First-principles data

Compound, Space group, Functional, "Unit cell volume (hexagonal axes, Z = 3) [Å³]"
rhombohedral In2Pd4LaMg, R-3m, MACE-MPA-0 (machine-learned potential), 480.1